First-principles data

ZnIn2TeS3 (P1)
functional: r²SCAN+SOC
undoped Seebeck coefficient (best conducting, 900 K): -210 μV/K
undoped Seebeck coefficient (second, 900 K): -594 μV/K
undoped Seebeck coefficient (third, 900 K): -818 μV/K

RhF3 (#167), F_i defect
functional: DD-RSH-CAM
transition level above valence band (+1/0): 0.37 eV
transition level below conduction band (+1/0): 4.64 eV
transition level above valence band (0/-1): 2.46 eV
transition level below conduction band (0/-1): 2.55 eV

NSe2 (#1)
functional: r²SCAN and r²SCAN+rVV10
electronic permittivity: 5.18
ionic permittivity: 0.18
refractive index: 2.28
birefringence: 1.067
reflectance below the gap: 0.152
electronic polarisability: 11.7 Å³ per formula unit

Bi2GeS4 (#166)
functional: r²SCAN+SOC
remark: The undoped crystal's own electrons and holes change the coefficient by 10 μV/K or more up to 10¹⁸ per cm³ at 600 K and up to 10¹⁹ at 900 K, and the second set's often at heavier doping and lower temperature too. Those values hang on the gap, and on giving electrons and holes the same relaxation time. r2SCAN usually makes a gap too narrow. HSE06 gives these bands a gap of 0.73 eV
undoped Seebeck coefficient (300 K): -118 μV/K

SrRh6Sn3Sb (#187)
functional: r2SCAN meta-GGA
interband ε2 (3 eV): 12
interband ε2 (5 eV): 6.3

K2BaPu2O7 (#139)
functional: r²SCAN shifted to the HSE06 gap
calculated onset above band gap: 0.30 eV
onset of direct absorption at 10 per μm: 3.17 eV
direct absorption at 589 nm: 0.00 per μm
efficiency of an ideal solar cell 0.5 μm thick by direct absorption: 7.1 %

LaBeTiN3 (#11)
functional: r2SCAN meta-GGA
energy of formation: -1.52 eV/atom

Ca3Pt8Ga (#160)
functional: r2SCAN meta-GGA
calculated band gap: 0.00 eV

CaZrPbO5 (#2)
functional: r2SCAN meta-GGA
mean electron mass: 0.47 m_e

MgTaCu2 (#123)
functional: DFT (PBEsol)
energy of formation: 0.04 eV/atom

WPd2 (#71)
functional: TM
density of states within about 0.2 eV of the Fermi level: 0.564 states/eV per atom
mean Fermi velocity: 4.930 10⁵ m/s

AgInGeSe4 (#82)
functional: G0W0 with spin-orbit coupling
calculated band gap: 1.93 eV
experiment: AgInGeSe4 (tetragonal): band gap = 1.58 eV

Sr2NiCuAl4 (#38)
functional: r2SCAN meta-GGA
remark: metallic, and in good metals electrons carry most of the heat
bulk over shear modulus: 1.40
longitudinal sound speed: 5.27 km/s
transverse sound speed: 3.18 km/s
mean sound speed: 3.52 km/s
Debye temperature: 378 K
minimum lattice thermal conductivity: 0.84 W/(m K)

BaPr2MnS5 (I4/mcm)
functional: r2SCAN meta-GGA
electron mass (in the ab plane): 0.41 m_e
electron mass (along c): 1.2 m_e

La2YB10O19 (#5)
functional: r2SCAN meta-GGA
field gradient Vzz (La): -7.31 ×10²¹ V/m²
field gradient's asymmetry (La): 0.57
quadrupole coupling size (La): 36.4 MHz
highest NQR line (La): 7.54 MHz
field gradient Vzz (Y): -6.15 ×10²¹ V/m²
field gradient's asymmetry (Y): 0.51

Cd3(SeO3)2(SeO4) (#4)
functional: r²SCAN shifted to the HSE06 gap
refractive index at 589 nm (perpendicular to the bc plane): 1.84
refractive index at 589 nm (along c): 1.92
refractive index at 589 nm (along b): 1.93

LaAuSn (#216)
functional: DFT (PBEsol)
Poisson's ratio (Hill average): 0.321
longitudinal speed of sound in a polycrystal: 3.631 km/s
transverse speed of sound in a polycrystal: 1.864 km/s
elastic Debye temperature: 206.6 K

Ac6NiI10 (#2)
functional: HSE06 hybrid DFT
calculated least direct gap: 0.49 eV

Hg2Cd3S4Se (R3m), +2% biaxial strain in the (0001) plane
functional: r2SCAN meta-GGA
volume: 26.9 Å³/atom

CrV2S4 (#2)
functional: PBEsol+DMFT
largest lasting moment of a d shell in the paramagnet: 2.732 μB
largest instantaneous moment of a d shell: 3.079 μB

Ti2Nb2C3Br2 (#164)
functional: vdW-DF3-opt2
energy of formation: -0.92 eV/atom

Cr4ZnGaC2 (#187)
functional: r2SCAN meta-GGA
states at the Fermi level: 0.30 per eV per atom

Zr2MoB6 (#191)
functional: r2SCAN meta-GGA
density of states within about 0.2 eV of the Fermi level: 0.385 states/eV per atom

MgIn2Te2Se2 (#5)
functional: r2SCAN meta-GGA
powder d: 41.6 pm/V
largest d with pump and harmonic polarised alike: 65.9 pm/V
Miller ratio: 0.214 pm/V

Fe14CoPb (#65)
functional: PET-OMat-S (machine-learned potential)
volume: 12.3 Å³/atom

FeRh6Ga5 (#65)
functional: r2SCAN meta-GGA
resistivity times mean free path along worst axis: 42.3 ×10⁻¹⁶ Ω m²

Ru0.25Ti0.75O2 (P42/mnm), random alloy
functional: r2SCAN meta-GGA
mixing energy: 24.2 meV/atom
interaction parameter: 0.388 eV per shared site
density: 4.92 g/cm³
volume above Vegard's law: 0.6 %

inverse spinel NiAl2O4 (#91), neutral V_O defect, lattice site 8d, (x, y, z) = (0.01, 0.27, 0.74), μ_O at the O-rich limit
functional: r²SCAN+U
change of net moment: 0.0 μB

GaAs0.3125P0.6875/GaP on GaP(001)
functional: HSE06+SOC
electron barrier from the first layer into the second: 0.008 eV
hole barrier from the first layer into the second: 0.271 eV
calculated first layer's gap: 1.939 eV
calculated second layer's gap: 2.218 eV

Cs2NiPo2 (010) (#71), 8.4 Å thick
functional: vdW-DF-C09
surface electron affinity: 2.42 eV

ZrIn3 (#139)
functional: r2SCAN meta-GGA
mean Bader charge (Zr): 1.15 e
mean Bader charge (In): -0.38 e

RhPt2Zn (#65)
functional: r2SCAN meta-GGA
lowest optical phonon at the zone centre (negative if imaginary): 66.36 cm⁻¹